Calculations on triclinic C22H12N2O2S (P-1) with r²SCAN+rVV10 yield a ΔE_hull of 243 meV atom⁻¹, a cohesive energy per atom of 5.57 eV/atom and a density of 1.61 g/cm^3.